Computed values

When LuAu$_3$Te$_3$ [R$\bar{3}$c, rhombohedral] is calculated with r²SCAN+rVV10, the cell volume (hexagonal axes, Z = 6) is 1126 Å³. We ran r²SCAN+rVV10 on ZnS2O6·6H2O [P-1] and found that its cell volume is 275.4 Å³, its number of formula units Z is 1 and its volume per atom is 10.20 Å³. We ran PET-OMATPES (a learned potential that was trained on r²SCAN), at its own relaxed structure and not DFT's on potassium triborate [P2$_1$/c, monoclinic] and found that its cell volume (108 atoms) is 1300 Å³ and its volume per atom is 12.04 Å³. We ran hybrid DFT (HSE06) on Ga$_2$BNAs$_2$ [Cm, monoclinic] and found that its cell volume (Z = 2) is 188.3 Å³.